DFT results

r2SCAN+U+rVV10 run on KSrMnI5 in C2/c finished: energy above hull = 63 meV/atom, density = 3.76 g/cm³, formation energy with spin-orbit coupling = -1.397 eV/atom
PET-MAD-S 1.6+D3(BJ) (machine-learned potential) run on In3Ga5Se5S3 in P3m1, at 1 GPa finished: volume = 24.3 Å³ per atom
r2SCAN run on La–Ti amorphous alloy (50 at.% La and 50 at.% Ti) (remark: a learned potential made the glass; the alloy has partly unmixed) finished: density = 5.76 g/cm³
r2SCAN run on Ti3MnNi2Al3 in P-62m finished: magnetisation = 0.063 T, spin polarisation at Fermi level = 49 %